hybrid DFT (HSE06) run on triclinic C2H18N18 (P-1, #2) finished: computed direct gap E_g^dir = 3.39 eV, computed electronic band gap E_g with SOC included = 3.37 eV
hybrid DFT (HSE06) run on orthorhombic FrBi2F7 (Cmmm, #65) finished: computed direct gap E_g^dir = 4.90 eV, computed electronic band gap E_g with SOC included = 3.86 eV, computed spin-orbit-corrected direct band-gap energy = 3.93 eV
hybrid DFT (HSE06) run on TiO(SO4) (C2/c) finished: computed direct gap E_g^dir = 4.31 eV, computed electronic band gap E_g with SOC included = 4.31 eV
hybrid DFT (HSE06) run on monoclinic Cs2RbNdF6 (P21/c, #14) (remark: 4f levels left out) finished: computed direct gap E_g^dir = 8.31 eV